## CaZn3O4 [Cm], Al on Zn's site, site 2a at 0.5 0 0.49, in the growth that favours it most
r²SCAN with HSE06 band edges results
defect formation energy of the +1 charge state for EF at the valence band edge: -2.72 eV
defect formation energy of the 0 charge state for EF at the valence band edge: 0.26 eV

## monoclinic C₆H₁₀EuN₃O₁₁P₂ [C2/c]
r²SCAN+rVV10 results
Pugh's ductility index (B/G): 2.17
speed of longitudinal sound waves: 4.54 km s⁻¹
transverse sound velocity: 2.43 km s⁻¹
Debye sound velocity vD: 2.71 km s⁻¹
ΘD: 369 K
minimal lattice thermal conductivity (k_min): 1.1 W/mK

## triclinic C₈H₈HoNO₉ [P1̄]
r²SCAN+rVV10 results
C45: -5.4 GPa
C46: 0.2 GPa
C56: -1.8 GPa

## BaSn2AsN [P-3m1]
r2SCAN results
calculated density: 4.51 g/cm³
E_compound − E_competing phases: 108 meV atom⁻¹
atomization energy per atom: 3.70 eV per atom
DOS(EF): 0.04 per eV per atom

## P-3m1 CaI2(0001) on C2/m NiPS3(001)
r²SCAN+rVV10 with HSE06 band edges results
valence-band offset (CaI₂ minus NiPS₃): 0.0273 eV
conduction-band offset (CaI₂ minus NiPS₃): 1.31 eV

## hexagonal YHBrI [P6₃mc], free-standing 2D crystal, 4 layers
PET-OMat-S+D3(BJ) (machine-learned potential) results
energy of cleavage: 0.3 J/m^2

## Au3Li [Fmmm]
AM05 results
density of electronic states g(E) within roughly 0.4 eV on either side of the Fermi level: 0.238 states/eV per atom

## tetragonal CdZnMg₂Se₄ [I4̄]
HSE06 results
calculated min. direct gap: 2.735 eV